Calculated properties

At the r2SCAN+U level, orthorhombic CrBaF5 in P2_12_12_1 shows an elastic tensor component C44 of 25.9 GPa, an elastic tensor component C55 of 23.9 GPa and an elastic tensor component C66 of 38.1 GPa.

At the DFT-r2SCAN level, tetragonal SnLaO in P4/nmm shows an elastic tensor component C11 of 114 GPa, an elastic tensor component C12 of 44.5 GPa, an elastic tensor component C13 of 43.1 GPa, an elastic tensor component C33 of 113 GPa, an elastic tensor component C44 of 17.2 GPa and an elastic tensor component C66 of 51.6 GPa.

According to r2SCAN+rVV10, monoclinic Bi3La6SbAs2 in C2/m has an elastic tensor component C46 of -9.1 GPa.

According to DFT-r2SCAN, cubic Rh7Si in Fm-3m has an elastic tensor component C11 of 409 GPa, an elastic tensor component C12 of 207 GPa and an elastic tensor component C44 of 180 GPa.

According to r2SCAN+U, trigonal W2AlInO8 in P-3m1 has an elastic tensor component C11 of 140 GPa, an elastic tensor component C12 of 62.8 GPa, an elastic tensor component C13 of 18.8 GPa, an elastic tensor component C33 of 36.2 GPa, an elastic tensor component C44 of 21.9 GPa and an elastic tensor component C14 of -1.7 GPa.

At the DFT-r2SCAN level, monoclinic KCuPO4·H2O in P2_1/c shows an elastic tensor component C46 of -4.9 GPa.

At the r2SCAN+U level, rhombohedral Cr2CoGeO6 in R3 shows an elastic tensor component C11 of 379 GPa, an elastic tensor component C12 of 163 GPa, an elastic tensor component C13 of 144 GPa, an elastic tensor component C33 of 336 GPa, an elastic tensor component C44 of 112 GPa and an elastic tensor component C14 of -0.1 GPa.

According to r2SCAN+rVV10, monoclinic Ge3SeS2 in P2_1/m has an elastic tensor component C44 of 30.5 GPa, an elastic tensor component C55 of 16.2 GPa, an elastic tensor component C66 of 29.4 GPa, an elastic tensor component C15 of 0.0 GPa, an elastic tensor component C25 of -2.2 GPa and an elastic tensor component C35 of 2.0 GPa.

At the DFT-r2SCAN level, monoclinic Pt4Mg3Si2 in C2/m shows an elastic tensor component C11 of 146 GPa, an elastic tensor component C12 of 130 GPa, an elastic tensor component C13 of 91.7 GPa, an elastic tensor component C22 of 242 GPa, an elastic tensor component C23 of 97.8 GPa and an elastic tensor component C33 of 146 GPa.

At the r2SCAN+rVV10 level, triclinic C26H6F10N2 in P-1 shows an elastic tensor component C24 of 1.8 GPa, an elastic tensor component C25 of -1.7 GPa, an elastic tensor component C26 of 0.8 GPa, an elastic tensor component C34 of 19.8 GPa, an elastic tensor component C35 of 11.6 GPa and an elastic tensor component C36 of -0.8 GPa.

At the r2SCAN+rVV10 level, triclinic TaRb2Te3 in P-1 shows an elastic tensor component C44 of 9.9 GPa, an elastic tensor component C55 of 5.5 GPa, an elastic tensor component C66 of 3.3 GPa, an elastic tensor component C14 of 2.9 GPa, an elastic tensor component C15 of -1.5 GPa and an elastic tensor component C16 of -2.9 GPa.

According to DFT-r2SCAN, orthorhombic Ir2Rh3Ba2B4 in Fmmm has an elastic tensor component C11 of 354 GPa, an elastic tensor component C12 of 85.3 GPa, an elastic tensor component C13 of 90.4 GPa, an elastic tensor component C22 of 208 GPa, an elastic tensor component C23 of 103 GPa and an elastic tensor component C33 of 339 GPa.